Simulation summary

Y₃Al₃Si₂ (Cmcm) | r2SCAN | density of states at the Fermi level: 0.40 per eV per atom
SrPtSb (I4₁md) | r2SCAN+rVV10 | density of states at the Fermi level: 0.35 per eV per atom
Mg₁₆PdAl₁₂ (Cm) | r2SCAN | density of states at the Fermi level: 0.32 per eV per atom
MnPd₇P₂ (I4/mmm) | r2SCAN | density of states at the Fermi level: 0.41 per eV per atom
Ca₂Sc₄As₃O₂ (I4/mmm) | r2SCAN | density of states at the Fermi level: 0.39 per eV per atom
Fe₂Rh₃Pd (P4/mmm) | r2SCAN | density of states at the Fermi level: 0.45 per eV per atom
Ga₂Ti₅N₃ (R-3m) | r2SCAN | density of states at the Fermi level: 0.56 per eV per atom
Sr₂Ni₂AsP (P-6m2) | r2SCAN | density of states at the Fermi level: 0.69 per eV per atom
Ni9Sn2Sb (P4/mmm) | r2SCAN | density of states at the Fermi level: 0.32 per eV per atom
La₂NiPtN (P4/mmm) | r2SCAN | density of states at the Fermi level: 0.64 per eV per atom
Ca₃AgZn₃ (C2/m) | r2SCAN | density of states at the Fermi level: 0.67 per eV per atom
Hf₂CrAl₃ (P6₃/mmc) | r2SCAN | density of states at the Fermi level: 0.44 per eV per atom